First-principles data

compound; space group; method; remark; result
PdF4; Cmmm; r2SCAN+rVV10; -; "cell volume 116.4 Å³; number of formula units Z 2"
Th3Si2; P4/mbm; MACE-MPA-0 (a learned potential that was trained on PBE), at its own relaxed structure and not DFT's; -; "cell volume 255.9 Å³; number of formula units Z 2"
InGaSe2; P2_1/m; PET-OMAD-S (machine-learned potential); -; "unit cell volume 234.0 Å³; number of formula units Z 2"
FeAsO4; I4_1md; r2SCAN+U; -; "cell volume V (Z = 4) 236.6 Å³; volume per atom 9.860 Å³"
CIN; Pmmn; PET-MAD-S 1.6+D3(BJ) (machine-learned potential); doubtful: it relaxed to a cell whose proportions differ from the given one's by over 8%; "volume of the unit cell (6 atoms) 156.8 Å³; volume per atom 26.14 Å³"
Ca4PbO5; I4/m; hybrid DFT (HSE06); -; "volume of the unit cell 292.8 Å³; number of formula units Z 2"
Hg4Sb; R-3m; DFT (PBE); -; unit-cell volume (hexagonal axes, Z = 3) 406.7 Å³
Pt7Cu; Fm-3m; GFN1-xTB (tight binding); -; unit-cell volume (32 atoms) 537.6 Å³
Sc3Sn4Si; P-6; DFT (PBEsol); -; "unit cell volume 177.2 Å³; number of formula units Z 1; volume per atom 22.15 Å³"
BaAgSi; Immm; DFT (PBEsol); -; "cell volume 322.1 Å³; number of atoms in the cell 12"
In2PAs; P-4m2; r2SCAN+rVV10; -; "conventional cell volume 107.2 Å³; number of formula units Z 1; volume per atom 26.79 Å³"
Mg5S2Se2Te; I-4m2; optB88-vdW; -; "unit cell volume 537.0 Å³; number of formula units Z 2"